First-principles data

crystal & space group & case & theory & remark & result \\
\hline
LaBiSnS$_{5}$ & #10 & - & r2SCAN+rVV10 & - & atomic volume 22.8 Å^3/atom \\
body-centered tetragonal indium (001)/cubic rubidium chloride (100) stack & - & - & r2SCAN+rVV10 & - & minimum distance across the interface d$_{min}$ 4.08 Å; interfacial dipole shift 0.504 eV \\
YCoB2O6 & P21/c & - & r2SCAN+U & - & density 4.97 g cm⁻³ \\
amorphous La78Hf14Zr8 oxynitride with 20% N & - & - & r2SCAN with HSE06's shift & a learned potential made the glass & computed Tauc gap 3.41 eV; RI at 633 nm 2.232 \\
BaAu11Sn & C2/m & - & DFT-r2SCAN & - & atomic volume 20.3 Å^3/atom \\
Cr4USe8 & R-3m & - & DFT-HSE06 & - & computed energy band gap 0.66 eV \\
CuTiTe$_{2}$ & #11 & - & DFT-r2SCAN & - & d ln μ/d ln V of the magnetic moment μ 0.42; B 53.1 GPa \\
Ba$_{2}$La$_{2}$MgTi$_{3}$O$_{12}$ & #166 & - & DFT-r2SCAN & - & Ti–O nearest-neighbor distance 1.90 Å; Mg–O nearest-neighbor distance 2.03 Å; La–O nearest-neighbor distance 2.68 Å; Ba–O nearest-neighbor distance 2.82 Å \\
fcc palladium (111)/rhombohedral alumina (0001) stack & - & - & r2SCAN+rVV10 & this method failed a lab check: work of separation & work of separation 1.62 J/m² \\
cubic tantalum carbide (100)/hexagonal Ti$_{2}$AlC (0001) stack & - & - & r2SCAN+rVV10 & - & work of separation 3.96 J/m²; minimum distance across the interface d$_{min}$ 2.22 Å; contact potential difference -1.18 eV \\
Ba2CaPd4Sn3 & P-4m2 & - & DFT-r2SCAN & - & ΔE$_{f}$ -0.77 eV/atom \\
CdAsP & C2 & at 1.5 GPa & DFT-r2SCAN & - & unit-cell parameter a 7.368 Å; lattice parameter b 5.625 Å; unit cell dimension c 6.326 Å; density 5.794 g cm⁻³; average nearest-neighbor distance 2.485 Å; minimum first-shell coordination distance d$_{min}$ of Cd 2.828 Å \\
MgAl$_{2}$(CN$_{2}$)$_{4}$ & #166 & - & r2SCAN+rVV10 & - & net spin moment 0.00 Bohr magnetons per atom \\
CuZrF$_{6}$ & #2 & - & DFT-r2SCAN & - & splitting between the top valence band and the next same-spin band 0.83 eV \\
BaDy$_{2}$PdO$_{5}$ & #127 & - & DFT-r2SCAN & 4f levels left out & ΔE$_{hull}$ 0.0 meV per atom; density 8.68 g cm⁻³ \\
FeIr$_{6}$Pt & #123 & cobalt-on-iridium substitution ($\mathrm{Co_{Ir}}$) (next to 2 Fe, 8 Ir and 2 Pt), 1 in 24 & MACE-MPA-0 (machine-learned potential) & - & substitutional energy 0.04 eV \\
RbPm(SeO$_{4}$)$_{2}$ & #147 & - & DFT-r2SCAN & - & Se–O nearest-neighbor distance 1.61 Å; Pm–O nearest-neighbor distance 2.33 Å; Rb–O nearest-neighbor distance 3.23 Å \\
monoclinic Br2 Ce1 Cs2 I4 & C2/m, no. 12 & - & r2SCAN+rVV10 & - & electric field gradient V$_{zz}$ at I 9.48 ×10²¹ V/m²; (V$_{xx}$ − V$_{yy}$)/V$_{zz}$ at the I site 0.42; absolute value of eQV_zz/h at the iodine nucleus 158 MHz; I NQR frequency ν$_{NQR}$ (highest line) 45.8 MHz; electric field gradient V$_{zz}$ at Br 4.75 ×10²¹ V/m²; (V$_{xx}$ − V$_{yy}$)/V$_{zz}$ at the Br site 0.33 \\
LaTe & P63/mmc & - & r2SCAN+rVV10 & - & CIELAB lightness 52; a* (CIELAB colour) 7; color parameter b* -10; colour coordinate C* (CIELAB) 12 \\
CaLaTeSe & P4/mmm & 3 + 3 superlattice & DFT-r2SCAN & - & electronic DOS in a window of about ±0.4 eV centered on the Fermi energy 0.395 states/eV per atom \\
junction between indium phosphide and In$_{0.625}$Al$_{0.25}$Ga$_{0.125}$As, pseudomorphic on InP(001) & - & - & HSE06+SOC & - & band offset CBM(In$_{0.625}$Al$_{0.25}$Ga$_{0.125}$As) − CBM(InP) -0.116 eV; band offset VBM(InP) − VBM(In$_{0.625}$Al$_{0.25}$Ga$_{0.125}$As) -0.344 eV; computed E$_{g}$(InP) 1.384 eV; computed E$_{g}$(In$_{0.625}$Al$_{0.25}$Ga$_{0.125}$As) 0.924 eV \\
AgCu$_{2}$SbS$_{4}$ & #121 & - & optB86b-vdW & - & density 4.81 g cm⁻³; E$_{hull}$ (compound itself excluded from the hull) 39 meV per atom \\
Mn$_{3}$Co & #225 & (110) surface, 7.9 Å film & DFT-r2SCAN & - & average nearest-neighbor distance 2.548 Å; slab thickness between the outermost nuclei 6.937 Å; minimum nearest-neighbour distance 2.522 Å \\
Ca2PdCu3Ga4 & P-4m2 & - & DFT-r2SCAN & - & absolute value of eQV_zz/h at the palladium nucleus 16.9 MHz; Pd NQR frequency ν$_{NQR}$ (highest line) 5.06 MHz \\